Simulation summary

Task: estimate the Stillinger-Weber (force field) result for CdZnTe2 [R3m].
Answer: unit cell volume (hexagonal axes) 372.4 Å³, number of atoms in the cell 12 and volume per atom 31.03 Å³

Task: estimate the PBE0+SOC result for CsBaBi [P4/nmm].
Answer: volume of the unit cell 335.7 Å³ and number of atoms in the cell 6